t-VLaO4
functional: a fit to the RPA's screening (on r²SCAN's bands)
inverse range of the screening: 1.35 Å⁻¹